We ran HSE06 + spin-orbit coupling on positive charge carriers (holes) in monoclinic Na₃P₃O₆N₃H₃·H₂O [#5] (remark: The holes are so heavy that they may hop rather than move in bands, which the calculation assumes) and found that its S at carrier concentration 1e+18 cm⁻³ and T = 300 K is 734 uV/K, its S at carrier concentration 1e+19 cm⁻³ and T = 300 K is 535 uV/K, its S at carrier concentration 1e+20 cm⁻³ and T = 300 K is 336 uV/K and its S at carrier concentration 1e+21 cm⁻³ and T = 300 K is 127 uV/K. We ran r2SCAN+rVV10 on monoclinic MgSb₂S₄ [#12] (remark: without LO-TO splitting) and found that its maximum zone-center phonon frequency (no LO-TO splitting) is 336 cm^-1. When hexagonal Sc₃P₂Te [#194] is calculated with DFT (r2SCAN), the Drude plasma energy is 3.0 eV, the RMS Fermi speed is 0.52 ×10⁶ m/s, the logarithmic moment ω_ln of the Eliashberg function is 26 meV, the λ-weighted rms phonon frequency √⟨ω²⟩ is 29 meV, the electron-phonon coupling constant λ times mean square phonon energy is 110 meV² and the phonon energy at which the cumulative electron-phonon coupling λ(ω) reaches half its total is 27 meV. When Oᵢ in monoclinic SnTiO₄ [#8] (in the growth environment that most promotes this defect) is calculated with r2SCAN with HSE06 band edges (remark: further charges may be stable), the formation energy E_f of the defect with charge 0 for a Fermi level at the top of the valence band is 3.34 eV, the formation energy E_f of the defect with charge -1 for a Fermi level at the top of the valence band is 6.10 eV and the formation energy E_f of the defect with charge -2 for a Fermi level at the top of the valence band is 8.07 eV.